| Crystal | Theory | Interface energy E_int [J/m2] |
|---|---|---|
| Ni2Ga3 on H-terminated diamond(001) | DFT (r2SCAN) | 1.52 |